Computed values

1. KSbTe2 (space group R-3m, #166): DD-r2SCANH with spin-orbit coupling lowest direct band-to-band transition energy minus band gap in DD-r2SCANH 0.35 eV
2. HfGeS (space group P4/nmm): PET-OMAD-S (machine-learned potential) Hill shear modulus 75.20 GPa, modulus of elasticity (Hill average) 189.5 GPa, C11 214.7 GPa, C12 106.4 GPa, C13 72.91 GPa, C33 251.9 GPa
3. hexagonal lanthanum oxysulfide, external pressure of 16 GPa: HSE06@PBE theoretical electronic band gap 4.43 eV
4. Ge4AlSi27 (space group P1, #1): r2SCAN meta-GGA lattice parameter along the a axis 8.676 Å, unit-cell parameter b 8.679 Å, c-axis lattice parameter 10.25 Å
5. Al2CuAu (space group P2/m, #10): DFT-LDA atomic volume 14.5 A^3/atom
6. ordered NaW1.5Mo1.5Se3 (space group P-6, #174): r2SCAN meta-GGA theoretical density 7.49 g/cm3, energy above the convex hull of competing phases 33 meV atom⁻¹, cohesive energy (E_coh) 4.80 eV atom⁻¹
7. Cd7Sb2 (space group R-3m, #166): r2SCAN+rVV10 formation energy per atom 0.12 eV atom⁻¹
8. Pb2Pd3S2 (space group Pmna, #53): GGA-PBE atomic volume 21.5 A^3/atom